Calculated properties

DFT (LDA) predicts that Ir2Pt2Zn (space group R-3m) has a total magnetic moment per formula unit of 0.00 μB.

DFT (r2SCAN) predicts that CeNp3O8 (space group Cmmm) has a magnetic moment of 9.0 μB/formula unit.

vdW-DF-C09 gives VRuSi (space group P-62m) (remark: another spin order may be lower) a magnetic moment of 0.68 μB per formula unit.

DFT (r2SCAN) predicts that SrTiO3 (strontium titanium oxide) (space group R-3c) has a magnetic moment of 0.00 μB per formula unit.

r²SCAN+rVV10 predicts that K2Ta3Ru8In2Sn5 (space group P4/mmm) has a net moment per formula unit of 0.00 μB.

DFT (r2SCAN) predicts that Ag2CuF4 (space group C2/m) has a magnetic moment of 0.00 μB per formula unit.

DFT (LDA) predicts that Mn5Si3O12 (space group Ia-3d) has a magnetic moment per formula unit of 0.00 μB.

DFT (r2SCAN) predicts that K2NiF4-type Ba2RuO4 (remark: the magnetic order is undecided) has a magnetic moment per formula unit of 2.06 μB.